Calculated properties

Task: estimate the r2SCAN result for the (100) surface of CaB₄ (calcium boride) in P4/mbm, tetragonal (Ca termination above B).
Answer: outward shift δz of outer Ca atoms with respect to mid-slab 0.09 Å

Q: What does r2SCAN give for the InO₇P₂Rb(100) surface in P2₁/c, monoclinic (O termination above O and PO)?
A: The outward shift δz of outer O atoms with respect to mid-slab is -0.15 Å.

Task: estimate the r2SCAN result for the (001) surface of Ti₂V₃C₄ (titanium vanadium carbide) in C2/m, monoclinic (Ti termination above C).
Answer: outward shift δz of outer Ti atoms with respect to mid-slab -0.10 Å

Task: estimate the r2SCAN+rVV10 result for the F₂Ge(120) surface in Pnma, orthorhombic (F termination above Ge).
Answer: outward shift δz of outer F atoms with respect to mid-slab -0.83 Å